Computed values

Q: What does CHGNet 0.3.0 (machine-learned potential) give for NbN (space group #186) (remark: doubtful: it relaxed to a cell whose proportions differ from the given one's by over 8%)?
A: The conventional cell volume is 53.15 Å³ and the number of atoms in the cell is 4.

Task: estimate the MACE-MPA-0+D3(BJ) (machine-learned potential) result for HfSn3O8 (space group I-42m).
Answer: volume of the unit cell (24 atoms) 275.9 Å³